Calculated properties

* wurtzite MgSe: r2SCAN+rVV10 depth of the self-trapped hole's level 0.73 eV, hole self-trapping energy 0.02 eV
* a-InGaZnO (atomic ratio In:Ga:Zn:O = 14.3:14.3:14.3:57.1), S_O: HSE06 (remark: this method missed its lab check; a learned potential made the glass; only 2 of 6 sites gave a value) standard deviation over sites of the vertical level above valence band (charge 0 to +1) 0.02 eV
* C13H8BBr9N6Pd (P-1): r2SCAN+rVV10 energy above hull 415 meV/atom, cohesive energy 4.43 eV/atom, density 2.94 g/cm³
* Mg2Pd3Si2 (R3m): r²SCAN plasma frequency 5.42 eV, rms Fermi velocity 6.78 ×10⁵ m/s, resistivity times mean free path 12.5 ×10⁻¹⁶ Ω m², lowest plasma frequency 4.71 eV, highest plasma frequency 5.75 eV, resistivity times mean free path along best axis 11.6 ×10⁻¹⁶ Ω m²
* BaMgAg2 (R-3m): LDA density of states within about 0.2 eV of the Fermi level 0.527 states/eV per atom, mean Fermi velocity 5.888 10⁵ m/s
* La2Pd4GaSi3 (P-4m2): r²SCAN mean Bader charge (La) 1.60 e, mean Bader charge (Pd) -0.95 e, mean Bader charge (Ga) 0.25 e, mean Bader charge (Si) 0.11 e
* VNi15Si4 (P4/mmm): r²SCAN states at the Fermi level 0.28 per eV per atom
* YAg3 (Pmmn): r²SCAN states at the Fermi level per eV per atom of its element (Y 4d) 0.86, states at the Fermi level per eV per atom of its element (Ag 4d) 0.038
* Ir5AuZn6 (Immm): r²SCAN states at Fermi level with spin-orbit coupling 0.42 per eV per atom
* FeNiZn (I4mm): r2SCAN + SOC orbital moments (spins along c, Ni) 0.029 μB
* La2ZrN2S2 (I4/mmm): r²SCAN (remark: has imaginary modes) most imaginary phonon frequency -183 cm-1, highest phonon frequency 832 cm-1, highest longitudinal phonon frequency at gamma 655 cm-1
* Ti2Co2Ga (P4/mbm): r²SCAN quadrupole coupling size (Co) 46.9 MHz, highest NQR line (Co) 9.60 MHz, field gradient Vzz (Ga) 7.32 ×10²¹ V/m², field gradient's asymmetry (Ga) 0.00, quadrupole coupling size (Ga) 30.3 MHz, highest NQR line (Ga) 15.1 MHz
* C11H18N8O3 (Pmn21): r2SCAN+rVV10 energy of formation -0.33 eV per atom
* BaCu2GeS4 (P3121): r²SCAN static permittivity 10.4
* CuGaSTe (I212121): r²SCAN volume 22.7 Å³ per atom
* Rb3OF (C2/c): HSE06 calculated least direct gap 1.54 eV, calculated band gap with spin-orbit coupling 1.54 eV
* BiCdSe2Cl (C2/m): r2SCAN shifted to the HSE06 gap + SOC calculated onset above band gap 0.33 eV, onset of direct absorption at 10 per μm 2.29 eV, direct absorption at 589 nm 3.8 per μm, efficiency of an ideal solar cell 0.5 μm thick by direct absorption 20.7 %
* HfMoMn (Imma): r²SCAN largest atomic moment 2.53 μB, magnetisation 0.00 T, size of the spin polarisation at Fermi level 0.00 %, lead of parallel spins over the best other order -64 meV per magnetic atom
* Ba3PdGa2 (C2/c): r²SCAN states at the Fermi level per eV per atom of its element (Ba 5d) 0.49, states at the Fermi level per eV per atom of its element (Pd 4d) 0.14, states at the Fermi level per eV per atom of its element (Ga 4s) 0.014, states at the Fermi level per eV per atom of its element (Ga 4p) 0.45
* La6BiAs4 (Cmcm): r2SCAN+rVV10 mean Bader charge (La) 1.47 e, mean Bader charge (Bi) -1.71 e, mean Bader charge (As) -1.78 e
* RhIn2 (Fm-3m), on the lattice of AuIn2: BEEF-vdW calculated band gap 0.00 eV
* Na2GdOsO6 (C2/m): r²SCAN largest spin moment within a sphere 6.83 μB
* NaSn2(AsO4)3 (R-3c): r²SCAN bulk modulus 100 GPa
* Na3ScNp2Se6 (C2/m): r2SCAN+rVV10 shifted to the HSE06 gap calculated onset above band gap 0.35 eV, onset of direct absorption at 10 per μm 1.85 eV, direct absorption at 589 nm 19 per μm, efficiency of an ideal solar cell 0.5 μm thick by direct absorption 21.5 %
* Ni2Co(PO4)2 (P21), at 600 K: r2SCAN+U lattice thermal conductivity 3.1 W/(m K), isotopically pure lattice thermal conductivity 3.1 W/(m K), lattice thermal conductivity in 100 nm grains 2.6 W/(m K), lattice thermal diffusivity 0.93 mm²/s, isochoric heat capacity 3.34 MJ/(m³ K), heat capacity weighted anharmonic linewidth percent of frequency 3.7
* Sc2Zn3In3 (Pmmm): r²SCAN states at the Fermi level per eV per atom of its element (Sc 3d) 0.94, states at the Fermi level per eV per atom of its element (Zn 3d) 0.010, states at the Fermi level per eV per atom of its element (In 5s) 0.022, states at the Fermi level per eV per atom of its element (In 5p) 0.27
* Sc4CuAu3 (Im-3m): r²SCAN shear modulus 43 GPa, Young's modulus 114 GPa
* Fe5Co3 (Pn-3m): r²SCAN largest atomic moment 2.89 μB, magnetisation 2.45 T, size of the spin polarisation at Fermi level 37 %, lead of parallel spins over the best other order 178 meV per magnetic atom
* BaTb2S4 (Pnma), Ba_i, in the growth that favours it most: r2SCAN+rVV10 with HSE06 band edges (remark: further charges may be stable) formation energy with Fermi level at valence band top (charge +2) -0.12 eV, formation energy with Fermi level at valence band top (charge +1) 2.33 eV, formation energy with Fermi level at valence band top (charge 0) 4.88 eV
* Ti3WCo2 (P4/mmm): r²SCAN permittivity at 633 nm (ε1) 5.4, permittivity at 633 nm (ε2) 22
* Sc2MnCo5B2 (P4/mbm): r²SCAN quadrupole coupling size (Mn) 5.55 MHz, highest NQR line (Mn) 1.57 MHz, field gradient Vzz (B) 0.15 ×10²¹ V/m², field gradient's asymmetry (B) 0.60, quadrupole coupling size (B) 0.143 MHz, highest NQR line (B) 0.076 MHz
* Ti2PdAg (Fm-3m): r²SCAN net moment 0.63 μB per atom